First-principles data

P4/nmm BaZrN2(001) on Amm2 BaTiO3(100), fit 3 was studied in r2SCAN+rVV10 with HSE06 band edges, where its valence offset (film less substrate) equals 2.94 eV and its conduction offset (film less substrate) equals 1.41 eV.